Q: What does r²SCAN give for amorphous Ca₇₀Zr₃₀ (at.%) (remark: a learned potential made the glass; the alloy has partly unmixed)?
A: The ρ_KG(300 K) is 117 μΩ cm.

Task: estimate the r²SCAN result for amorphous W₇₄B₂₆ (at.%) (remark: a learned potential made the glass).
Answer: ρ_KG(300 K) 160 μΩ cm